When RbBiO2 [C2/c, no. 15] is calculated with AMSET without the carriers' screening of phonons (r²SCAN's bands fitted to HSE06's, with spin-orbit coupling), the μe (AMSET, 600 K) is 5 cm²/(V s), the n-type PF_max at 600 K calculated with AMSET is 2.0 μW/(cm K²), the AMSET-predicted Seebeck coefficient α at 600 K for 10¹⁹ cm⁻³ electron doping is -346 uV/K, the peak n-type ZT at 600 K with an assumed lattice thermal conductivity is 0.11, the electron mobility μe at 600 K along the second-highest-mobility axis (AMSET) is 6 cm²/(V s) and the polar optical phonon scattering rate of electrons in the pure crystal at 600 K is 425.6 per ps.